Compound; Symmetry; Method; Result
GdHfF7; P21, monoclinic; r²SCAN; absolute value of the spin moment μ_S at the Gd site (SOC included) 6.81 μB
TlAg2CoF8; P2/m, monoclinic; r2SCAN+U; absolute value of the spin moment μ_S at the Co site (SOC included) 3.02 μB